{"formula": "MgHg3O4", "sg": "P-4m2", "xc": "PBEsol", "unit cell volume [Å³]": 127.8, "number of formula units Z": 1}
{"formula": "ordered In₀.₂Al₀.₈Sb", "sg": "Cm, No. 8", "xc": "PET-OMat-S (machine-learned potential)", "unit cell volume (20 atoms) [Å³]": 628.2}
{"formula": "Y₂ZnSb", "sg": "Amm2, No. 38", "xc": "LDA", "unit cell volume (Z = 2) [Å³]": 190.9, "volume per atom [Å³]": 23.86}
{"formula": "NbSn₃S₂Se₆", "sg": "P3m1, No. 156", "xc": "r2SCAN+rVV10", "unit cell volume [Å³]": 294.8, "number of formula units Z": 1}
{"formula": "SiC", "sg": "R3m, No. 160", "xc": "rVV10", "unit cell volume (hexagonal axes, 6 atoms) [Å³]": 86.43}
{"formula": "Cs₂GaScO₄", "sg": "P2/m, No. 10", "xc": "vdW-DF3-opt1", "unit cell volume [Å³]": 121.5, "number of formula units Z": 1}
{"formula": "MgIn₂Se₄", "sg": "I4̄2d, No. 122", "xc": "LDA", "unit cell volume [Å³]": 704.1, "number of formula units Z": 4}
{"formula": "Sc₄Si₃", "sg": "P1, No. 1", "xc": "r2SCAN", "unit cell volume [Å³]": 679.4, "number of atoms in the cell": 35}
{"formula": "beta-Ti", "xc": "PBE", "unit cell volume [Å³]": 34.41, "number of atoms in the cell": 2}
{"formula": "SnTiN₂", "sg": "R3̄m, No. 166", "xc": "LDA", "unit cell volume (hexagonal axes, Z = 3) [Å³]": 141.2}
{"formula": "Ba", "sg": "Im3̄m, No. 229", "xc": "PBEsol", "unit cell volume [Å³]": 116.4, "number of atoms in the cell": 2, "volume per atom [Å³]": 58.18}
{"formula": "HfMoCN", "sg": "P3m1, No. 156", "xc": "PBEsol", "unit cell volume [Å³]": 43.80, "number of formula units Z": 1}
{"formula": "hcp Al", "sg": "P63/mmc", "xc": "LDA", "unit cell volume [Å³]": 32.04, "number of atoms in the cell": 2}
{"formula": "Ba₂CaMgCd₂Sb₂As₂", "sg": "Cm, No. 8", "xc": "r2SCAN", "unit cell volume [Å³]": 598.2, "number of formula units Z": 2}
{"formula": "ordered Rb₀.₅K₀.₅TlBr₁.₅Cl₀.₅", "sg": "Pm, No. 6", "xc": "PBEsol", "unit cell volume [Å³]": 284.3, "number of atoms in the cell": 8, "volume per atom [Å³]": 35.53}
{"formula": "MoPt8", "sg": "I4/mmm", "xc": "r2SCAN", "unit cell volume [Å³]": 274.5, "number of atoms in the cell": 18}